Crystal & Symmetry & Theory & Electron effective mass [electron masses] \\
\hline
C30H18N6 & P-1 & r²SCAN+rVV10 & 20.00 \\
orthorhombic Ca3 Pb1 Po4 & #47 & r²SCAN+rVV10 & 0.14 \\